First-principles data

ErMgAg(20-21) slab in P-62m, #189
functional: r2SCAN
surface energy σ: 1.1 J/m²

K2ThO3(0 0 1) slab in C2/c, #15
functional: r2SCAN+rVV10
surface energy σ: 0.7 J/m²

Sc3RuSi3 in Pnma, (001) surface
functional: r2SCAN
surface energy σ: 1.5 J/m²

Fe4Ir(1 0 1) slab in I4/m, #87, outermost layer Fe, subsurface Fe and Ir
functional: r2SCAN
surface energy σ: 2.6 J/m²

VNiGa(11-20) slab in P63/mmc, #194, film thickness 6.2 Å
functional: MACE-MPA-0 (machine-learned potential)
surface energy σ: 1.7 J/m²

Ba2Mg(BO3)2 in R-3m, (01-18) surface, ending in 2 O over B
functional: r2SCAN
surface energy σ: 0.7 J/m²

K2SeS2(0 0 1) slab in Cmc21, #36
functional: r2SCAN+rVV10
surface energy σ: 0.3 J/m²

BiCrO3 in Pnma, (101) surface
functional: r2SCAN+U
surface energy σ: 1.1 J/m²

SrSiAs2(1 0 1) slab in I-42d, #122
functional: r2SCAN+rVV10
remark: may be polar
surface energy σ: 0.9 J/m²

C8H8DyNO9(1 1 0) slab in P-1, #2, outermost layer O, subsurface 3 H
functional: r2SCAN+rVV10
surface energy σ: 0.3 J/m²

La2Rh3CuGe4(0 0 1) slab in P-4m2, #115
functional: r2SCAN
surface energy σ: 1.2 J/m²

Mn6Co5Ga(0 1 0) slab in Cmmm, #65, film thickness 12.0 Å
functional: PET-OMat-S (machine-learned potential)
surface energy σ: 2.3 J/m²

c-sodium tetraselenophosphate(1 0 0) slab, outermost layer 2 Se, subsurface Na3P
functional: r2SCAN
surface energy σ: 0.3 J/m²

GdScSi in I4/mmm, (100) surface, 4.2 Å film
functional: SevenNet-l3i5 (machine-learned potential)
surface energy σ: 0.9 J/m²

Ba2CaPd3O6(0 1 0) slab in Fmmm, #69, outermost layer half a layer of Ba, subsurface Ba
functional: r2SCAN
surface energy σ: 1.0 J/m²

Ta3Co3GaSiAs(0 1 1) slab in C2221, #20, spin-unpolarized
functional: r2SCAN
surface energy σ: 2.8 J/m²

Ni4B3 in Pnma, (201) surface, no spin
functional: PBEsol
surface energy σ: 2.7 J/m²

V2W(10-10) slab in P63/mmc, #194, film thickness 12.7 Å
functional: OFR2
remark: doubtful: it includes the strain energy of another functional's geometry
surface energy σ: 3.1 J/m²

In2O(PO4) in P-1, #2, (1 0 -2) surface, outermost layer O, subsurface O and O
functional: r2SCAN
surface energy σ: 0.7 J/m²

YAlCO(01-12) slab in R-3m, #166
functional: r2SCAN
surface energy σ: 1.3 J/m²

NdNb3O9(0 1 1) slab in Pna21, #33
functional: r2SCAN
surface energy σ: 1.1 J/m²

La4Ti3O12(0001) slab in R32, #155
functional: r2SCAN
remark: may be polar
surface energy σ: 1.3 J/m²

CaThNb2O8(0 1 0) slab in C2, #5
functional: r2SCAN
remark: may be polar
surface energy σ: 1.0 J/m²

BaGa2I6(1 0 1) slab in P42/m, #84
functional: r2SCAN+rVV10
surface energy σ: 0.1 J/m²

PbGe2O6 in P321, (30-32) surface
functional: r2SCAN
surface energy σ: 1.2 J/m²

FeAlO3(01-12) slab in R-3, #148
functional: r2SCAN
surface energy σ: 1.5 J/m²

BePo in F-43m, (331) surface
functional: r2SCAN+rVV10
remark: may be polar
surface energy σ: 0.7 J/m²

Zn3TeS2(0 1 0) slab in Cc, #9
functional: r2SCAN
surface energy σ: 0.4 J/m²

Ho2WO6 in P2/c, (21-1) surface
functional: r2SCAN
surface energy σ: 1.1 J/m²

HgS in P42/mnm, (110) surface, 12.7 Å film
functional: r2SCAN+D3(BJ)
surface energy σ: 0.4 J/m²

ordered TiGe0.75Si0.25(0 0 1) slab in P21/m, #11, outermost layer Ge, subsurface Ti
functional: r2SCAN
surface energy σ: 2.1 J/m²

PbSnGe2Te4(01-18) slab in R3m, #160
functional: r2SCAN
surface energy σ: 0.2 J/m²